Within PBEsol, Zr4CoPd [#123] (on the lattice of Ti4CoPd) (remark: without LO-TO splitting) is found to have a highest Γ-point phonon frequency of 292 cm⁻¹.